Computed values

compound, space group, functional, remark, enthalpy of formation [eV per atom]
Sr4TlSn3, Pmm2, r²SCAN, -, -0.74
BaAgGa2Al, I-4m2, r²SCAN, -, -0.39
Ni2CuC2, R-3m, r2SCAN+rVV10, -, 0.14
In2ZnGeN4, I-4, LDA, -, -0.36
BeCr2O4, Pnma, r2SCAN+U, -, -2.58
Ni2Zn, C2/m, r²SCAN, -, -0.13
Sc3Ga, Pm-3m, RPA@r2SCAN, doubtful: it includes the strain energy of another functional's geometry, -0.30
BaAg2As2, I4/mmm, r²SCAN, -, -0.58